Simulation summary

tetragonal YIr4Sn6 [I-42m, no. 121] by r²SCAN → E_hull 13 meV per atom, atomization energy per atom 5.20 eV per atom, density of states at the Fermi level 0.32 per eV per atom, unrenormalized Sommerfeld coefficient γ0 8.4 mJ/(mol K²), density ρ 11.04 g/cm3, spin-orbit-corrected formation energy per atom -0.434 eV per atom
orthorhombic FeCo3Ge [Cmcm, no. 63] by r²SCAN → E_hull 37 meV per atom, atomization energy per atom 4.67 eV per atom, density of states at the Fermi level 0.52 per eV per atom, unrenormalized Sommerfeld coefficient γ0 6.10 mJ/(mol K²), density ρ 8.85 g/cm3
orthorhombic Sr2Pt3 [Immm, no. 71] by r²SCAN → E_hull 20 meV per atom, atomization energy per atom 5.05 eV per atom, density of states at the Fermi level 0.32 per eV per atom, unrenormalized Sommerfeld coefficient γ0 3.80 mJ/(mol K²), density ρ 10.95 g/cm3, spin-orbit-corrected formation energy per atom -0.888 eV per atom
monoclinic Cs3Y2ZrTe6 [C2/m, no. 12] by r2SCAN+rVV10 → E_hull 40 meV per atom, atomization energy per atom 4.15 eV per atom, density of states at the Fermi level 0.12 per eV per atom, unrenormalized Sommerfeld coefficient γ0 3.4 mJ/(mol K²), density ρ 5.27 g/cm3, spin-orbit-corrected formation energy per atom -1.475 eV per atom